First-principles data

Cd2HgSeTe2 in P3m1, No. 156, (11-20) facet, 4.5 Å thick layer by r²SCAN → surface ionization potential (IP) 5.54 eV
Sb2S3, two-dimensional crystal by HSE → ionization potential (IP) 6.07 eV
wurtzite LiCl, (10-10) facet, 10.2 Å thick layer by r²SCAN → surface ionization potential (IP) 7.84 eV
MgCdCl4, two-dimensional crystal by GGA-PBE → ionization potential (IP) 7.97 eV
InGaSeTe, sheet, two layers, parallel, Se over Te by PBE+D3(BJ) (remark: doubtful) → ionization potential (IP) 4.63 eV
In2AlNP2 in P3m1, No. 156, (11-20) facet, 3.8 Å thick layer by DFT-LDA → surface ionization potential (IP) 5.81 eV
carobbiite (KF), (001) facet, 21.3 Å thick layer by r²SCAN → surface ionization potential (IP) 6.38 eV; vs observed: KF (Fm-3m): surface ionisation energy 10.44 eV (photoelectric threshold)
BiSbI6 in R3, No. 146, two-dimensional crystal, N = 3 layers by PBE+D3(BJ) → surface ionization potential (IP) 6.11 eV
wurtzite CdTe in P6_3mc, No. 186, (11-20) facet, 11.5 Å thick layer by GGA-PBEsol → surface ionization potential (IP) 5.36 eV; vs observed: CdTe (F-43m): surface ionisation energy 5.8 eV
BaSrTiO4 in I4mm, No. 107, (100) facet, 9.8 Å thick layer by GGA-PBEsol → surface ionization potential (IP) 3.80 eV
Bi2Te3, two-dimensional crystal, two stacked monolayers, same orientation, tellurium above deeper-lying tellurium by DFT-LDA → ionization potential (IP) 5.20 eV
Nb2O5 in Pmmn, (010) surface, 19.3 Å film by GGA-PBEsol → surface ionization potential (IP) 5.73 eV; vs observed: Nb2O5 (phase not stated): surface ionisation energy 7.79 eV
Mg3H2Cl4, (100) slab, ca. 7 Å thick, in the ordered crystal's own setting, outermost Cl sites occupied by I by HSE06@PBE → ionization potential (IP) 6.22 eV
Ga4Se3S, neutral S-site vacancy (V(S)) in a sheet, 32-atom simulation cell by HSE06@PBE → ionization potential (IP) 5.87 eV
GaTe, two-dimensional crystal by DFT-LDA → ionization potential (IP) 5.55 eV
hexagonal ZnTe in P6_3mc, No. 186, (11-20) facet, 8.6 Å thick layer by GGA-PBE → surface ionization potential (IP) 5.32 eV; vs observed: ZnTe (F-43m): surface ionisation energy 5.79 eV
MgSnSSe in R3m, No. 160, (11-20) facet, 7.8 Å thick layer by HSE06@PBE → surface ionization potential (IP) 5.03 eV
CsInO2 in P63/mmc, (11-20) surface, 6.8 Å film by LAK → surface ionization potential (IP) 4.40 eV
MgZn5O6 in P31m, No. 157, (10-10) facet, 4.9 Å thick layer by HSE06@PBE → surface ionization potential (IP) 7.63 eV
HfTiS4, neutral Hf-on-Ti antisite (Hf(Ti)) in a sheet, 36-atom simulation cell by TPSS → ionization potential (IP) 6.20 eV
chalcopyrite CdGeAs2 in I-42d, (110) surface, 8.4 Å film by PBE+D3(BJ) → surface ionization potential (IP) 4.93 eV
CdCl2 in R-3m, No. 166, two-dimensional crystal, number of layers: 1 by GGA-PBE → surface ionization potential (IP) 7.99 eV
AcN in P6_3mc, No. 186, (10-10) facet, 11.0 Å thick layer by r²SCAN → surface ionization potential (IP) 1.88 eV
α-LiGaO2, (11-20) facet, 7.3 Å thick layer by HSE06@PBE → surface ionization potential (IP) 7.13 eV
Re3Se4Cl in P-1, No. 2, two-dimensional crystal, number of layers: 1 by PBE+D3(BJ) → surface ionization potential (IP) 6.30 eV
rock-salt YN in Fm-3m, No. 225, (001) facet, 4.9 Å thick layer by DFT-LDA → surface ionization potential (IP) 3.21 eV
Ga4AlAs4Sb in Cm, No. 8, (010) facet, 4.1 Å thick layer by r2SCAN+rVV10 → surface ionization potential (IP) 5.44 eV
HfZrS4 in P2/m, No. 10, two-dimensional crystal, N = 2 layers by PBE+D3(BJ) → surface ionization potential (IP) 6.35 eV
TiSiO4 in Cmmm, No. 65, (100) facet, 9.4 Å thick layer by BLYP → surface ionization potential (IP) 7.19 eV
ferroelectric NaNO2, (010) facet, 13.7 Å thick layer by GGA-PBEsol → surface ionization potential (IP) 6.25 eV
WSSe in R3m, No. 160, two-dimensional crystal, N = 4 layers by rSCAN (remark: doubtful) → surface ionization potential (IP) 5.86 eV
Cr2SOBr2, sheet by r²SCAN (remark: doubtful) → ionization potential (IP) 6.35 eV